DFT results

Crystal  Symmetry  System  Functional  Remark  Result
CsRb2CaF5  Immm  -  r2SCAN meta-GGA  -  magnitude of the Rb quadrupole coupling constant 15.0 MHz; highest pure quadrupole resonance frequency of rubidium 7.75 MHz; principal EFG component Vzz at the Ca site 0.93 ×10²¹ V/m²; asymmetry parameter η of the Ca EFG tensor 0.15; magnitude of the Ca quadrupole coupling constant 0.917 MHz; highest pure quadrupole resonance frequency of calcium 0.196 MHz
Sc2Pt on c-BN(110)  -  -  r2SCAN with HSE06 band edges  this method failed its lab check  Schottky barrier height for electrons 3.81 eV; Schottky barrier height for holes 1.98 eV
Ti4AlN3  P63/mmc  Cu substituting for Ti (6-fold site), 4.17% Cu  r2SCAN meta-GGA  -  calculated ε(lowest unoccupied) − ε(highest occupied) 0.000 eV
Al5P3Se3  Pmm2  -  r2SCAN meta-GGA  -  E_f -0.9 eV/atom
F-43m BP(100) on Ibam Ba2ZnBi2(010)  -  -  r2SCAN+rVV10 with HSE06 band edges  -  valence band offset of BP with respect to Ba2ZnBi2 -1.06 eV; conduction band offset of BP with respect to Ba2ZnBi2 0.859 eV
NiSeTe2Y4  P2/m  -  HSE06 hybrid DFT  -  calculated Eg 0.0 eV
C44H26  P-1  -  HSE06 hybrid DFT  -  calculated Eg 2.4 eV
CCoLa2  Immm  -  r2SCAN+rVV10  -  total magnetic moment per atom 0.0 μB/atom
C14 Laves phase Tc2Zr  -  -  r2SCAN meta-GGA  -  energy of the highest-frequency phonon mode 35 meV
Bi2O5Rb2  P1  -  r2SCAN meta-GGA  -  effective hole mass 6° away from the [1−10] direction 6.3 mₑ; effective hole mass 15° away from the [110] direction 12 mₑ; hole mass 11° off the ab-plane normal 30 mₑ
Ba2CaTe3  P-3m1  interstitial Ca, in the growth that favours it most  r2SCAN+rVV10 with HSE06 band edges  -  formation energy E_f of the defect with charge +2 for a Fermi level at the top of the valence band -1.91 eV
TlCdClF2  P4mm  -  r2SCAN+rVV10  -  me* (∥ ab) 0.59 mₑ; electron effective mass me* along the c direction 0.55 mₑ
RbK2SmV2O8  P-3m1  (0001) surface  r2SCAN meta-GGA  may be polar  γ_surf 0.8 J/m²
Al2O5Sr2  Immm  -  GGA-PBEsol  -  ρ 2.903 g/cm^3; nearest-neighbor distance averaged over all atoms 1.873 Å; lattice parameter along the a axis 3.697 Å; cell length b 6.011 Å; unit-cell edge length c 15.92 Å; average distance from the Al site to its 3 nearest neighbors 1.699 Å
Al4Fe5Si  P4/mmm  -  r2SCAN meta-GGA  -  ρ 5.72 g/cm^3; decomposition energy ΔEd (compound minus competing phases) 29 meV atom⁻¹; atomisation energy per atom 4.47 eV/atom; N(EF) 0.39 per eV per atom
Ge33.33O66.67 glass  -  substitutional hydrogen impurity at the oxygen site (H_O), mean over sites  HSE06 hybrid DFT  this method failed its lab check; a learned potential made the glass  (0/+) charge transition level above the VBM 3.80 eV; (0/+) charge transition level below the CBM 1.42 eV; (-/0) charge transition level above the VBM 3.89 eV; (-/0) charge transition level below the CBM 1.33 eV; (-/+) charge transition level above the VBM 3.85 eV; (-/+) charge transition level below the CBM 1.38 eV
Rh3Sc  Pm-3m  -  r2SCAN meta-GGA  -  superconducting energy gap 0.098 meV; London penetration depth λL 40 nm; ξ 690 nm; electronic specific heat coefficient γ including electron-phonon enhancement 13 mJ/(K² mol of formula units); density of states at the Fermi level for both spins 0.94 per eV per atom; unscreened plasma frequency 6.0 eV
Al2CCoNb3  Fd-3m  -  r2SCAN with spin–orbit coupling  -  orbital moment per Co atom (M ∥ a) 0.018 μB
AlCu2Ti  P63/mmc  (10-10) facet, 3.5 Å film  HSE06 hybrid DFT  -  near-Fermi-level density of states (DOS, window half-width ≈ 0.2 eV) 0.717 states/eV per atom
Al2Ge4La3  C2/m  -  r2SCAN meta-GGA  -  single-crystal elastic constant C46 18.6 GPa
GeP4SnZn2  I-4  at 600 K  r2SCAN meta-GGA  -  phonon frequency below which 50% of the heat is carried 53 cm⁻¹; phonon frequency below which 90% of the heat is carried 91 cm⁻¹
F5GeTl  C2/c  -  HSE06 hybrid DFT  -  calculated minimum vertical gap between the valence and conduction bands 5.65 eV; calculated Eg^SOC 5.53 eV; calculated lowest direct bandgap including spin-orbit interaction 5.55 eV
BaIn2  Imma  -  r2SCAN meta-GGA  -  √⟨u²⟩ per Cartesian component for Ba at 0 K 0.043 Å; √⟨u²⟩ per Cartesian component for In at 0 K 0.042 Å
Ba3Bi3Sc  P21/c  -  r2SCAN+rVV10  -  minimum scandium–bismuth bond distance d_min 2.87 Å; minimum barium–bismuth bond distance d_min 3.46 Å
AuMoSe4  P2/m  -  DFT-LDA  -  near-Fermi-level density of states (DOS, window half-width ≈ 0.4 eV) 0.512 states/eV per atom
Au4Ba3In7  C2/m  -  r2SCAN meta-GGA  -  average volume per atom 27 Å³ per atom
CV2Zr  Cmcm  -  GGA-PBEsol  -  near-Fermi-level density of states (DOS, window half-width ≈ 0.2 eV) 0.740 states/eV per atom; Hill shear modulus 114.0 GPa; VRH Young's modulus 288.9 GPa; νH 0.267; polycrystalline longitudinal sound velocity 7.254 km s⁻¹; transverse elastic wave velocity in the polycrystal 4.090 km s⁻¹
AuCaMg  I4/mmm  -  r2SCAN meta-GGA  -  absorption cross section per unit volume of a small sphere in water from 400 to 700 nm 31 μm²/μm³; absorption cross section per unit volume of a small sphere in water from 700 to 1350 nm 3.2 μm²/μm³
Ga2IrZr2  P4/mnc  -  r2SCAN meta-GGA  -  magnitude of the Ga quadrupole coupling constant 8.11 MHz; highest pure quadrupole resonance frequency of gallium 4.16 MHz
Cs2Sn(NH2)6  P-3  -  r2SCAN+rVV10 and r2SCAN  -  strongest IR peak position 629 cm⁻¹; intensity of the strongest infrared line 1203 km/mol; total infrared intensity 4156 km/mol; highest longitudinal-optic (LO) polar mode frequency 3512 cm⁻¹
BeTe2Zn  Cm  -  r2SCAN+rVV10 and r2SCAN  -  αe 0.388; binding energy of the electron polaron 13 meV; e⁻ polaron eff. mass 0.40 mₑ; hole polaron coupling constant (Froehlich alpha) 0.410; binding energy E_pol of a hole polaron 14 meV; averaged LO-phonon energy ELO 34 meV
C4H2OS4  P21/c  -  r2SCAN+rVV10  -  distance to the convex hull 284 meV atom⁻¹; atomisation energy per atom 4.61 eV/atom; ρ 2.03 g/cm^3